Simulation summary

orthorhombic C$_{22}$H$_{26}$O$_6$S (Amm2) was studied in r²SCAN+rVV10, where its energy above the ground-state hull equals 238 meV per atom, its atomisation energy per atom equals 4.75 eV/atom and its density ρ equals 1.31 g/cm³.
Within HSE06 + SOC, CB electrons in zinc blende AlP is found to have a peak τ-scaled power factor σS²/τ at 300 K of 8.1 ×10¹⁰ W/(m K² s), a peak τ-scaled power factor σS²/τ at 600 K of 22 ×10¹⁰ W/(m K² s) and a peak τ-scaled power factor σS²/τ at 900 K of 42 ×10¹⁰ W/(m K² s).
monoclinic Ca$_2$Ru$_2$CAs$_2$ (C2/m) was studied in r2SCAN meta-GGA, where its density of states at the Fermi energy equals 0.47 per eV per atom.
Within r2SCAN meta-GGA, CsCl-type LiAu (Pm-3m) is found to have an orbital-resolved DOS at E$_F$ for Au 5d (eV⁻¹ per Au atom) of 0.043.
orthorhombic magnesium scandium indium sulfide MgScInS$_4$ (Imma) (temp. 600 K) was studied in r2SCAN meta-GGA, where its 3rd-order/2nd-order force ratio in percent for thermal displacements with classical statistics equals 29, its percentage contribution of four-phonon processes to the scattering of heat-carrying phonons equals 12 and its percentage contribution of tunneling to thermal conductivity equals 8.
Within r2SCAN meta-GGA, rhombohedral Sr-Pd-Al compound SrPd$_6$Al$_{12}$ (R-3m) is found to have a V$_{zz}$(Sr) of -1.19 ×10²¹ V/m², a (V$_{xx}$ − V$_{yy}$)/V$_{zz}$ at the Sr site of 0.00, a magnitude of C$_Q$(Sr) of 8.75 MHz, a highest ν$_{NQR}$(Sr) of 1.46 MHz, a V$_{zz}$(Pd) of -2.04 ×10²¹ V/m² and a (V$_{xx}$ − V$_{yy}$)/V$_{zz}$ at the Pd site of 0.85.
Within r²SCAN with HSE06's shift, amorphous In44Zn39Sn17 oxide (remark: a learned potential made the glass) is found to have a n at 633 nm of 2.112.
orthorhombic Mn-Rh-Pt-Cu compound MnRhPtCu (Pmmm) was studied in r2SCAN meta-GGA, where its total magnetic moment per atom equals 0.00 μB/atom.
tetragonal Ta-Rh-Zn compound Ta$_2$Rh$_9$Zn (P4/mmm) was studied in r2SCAN meta-GGA, where its Fermi-level density of states g(E$_F$) in the presence of SOC equals 0.69 per eV per atom and its cohesion energy calculated with SO coupling equals 5.80 eV/atom.
Within r²SCAN+U, orthorhombic MnFe(PO$_4$)$_2$ (Pmn2$_1$) (temp. 600 K) is found to have a lattice thermal conductivity κ$_L$ in the a direction of 2.8 W m⁻¹ K⁻¹, a κ$_L$ along b of 2.4 W m⁻¹ K⁻¹ and a lattice thermal conductivity along [001] of 2.4 W m⁻¹ K⁻¹.
tetragonal yttrium gallium antimonide Y$_5$Ga$_2$Sb (I4/mcm) was studied in r2SCAN meta-GGA, where its product of resistivity and electron mean free path along the least favourable axis equals 35.2 ×10⁻¹⁶ Ω m².
Within HSE06 hybrid DFT, neutral V$_{In}$ (next to 2 As and 2 Sb) in tetragonal In$_4$As$_3$Sb (P-4m2) (32-atom supercell, referenced to the pure elements) (remark: doubtful: it includes the strain energy of another functional's geometry) is found to have a formation energy of 3.46 eV.
Sr2InGaO5 (Pnma) was studied in r2SCAN meta-GGA, where its formation energy from the elements equals -2.50 eV/atom.
Be$_{i}$ in alpha-Ta$_3$Ge was studied in r2SCAN meta-GGA (remark: for that concentration alone), where its single-atom beryllium binding energy in the host equals -1.34 eV.
triclinic silver copper bromide Ag$_5$CuBr$_{12}$ (P-1) was studied in r²SCAN+U+rVV10, where its energy above the ground-state hull equals 15 meV per atom and its density ρ equals 5.26 g/cm³.
Within r2SCAN meta-GGA, a monoclinic scandium nitride Sc$_6$N$_5$(10-1) slab (C2/m) (outermost layer Sc, subsurface Sc$_4$N$_5$) is found to have a directionally averaged tensile surface stress of 2.8 N/m.